Calculated properties

Within r2SCAN, B2Ir3Pu (#191) (biaxially strained by +0.8% in the (0001) plane) is found to have an electronic density of states near the Fermi level (within about 0.2 eV) of 0.371 states/eV per atom, a spin polarization around the Fermi energy of 61.26 %, a maximum atom-resolved spin moment of 4.941 Bohr magnetons, a strain energy of 2.629 meV atom⁻¹ and a mean in-plane normal stress in the tension-positive convention of 3.894 GPa. HfZr2NiSi4 (Pm) (-2.25% biaxial strain in the (010) plane, other dimensions held) was studied in LDA, where its electronic density of states near the Fermi level (within about 0.2 eV) equals 0.509 states/eV per atom.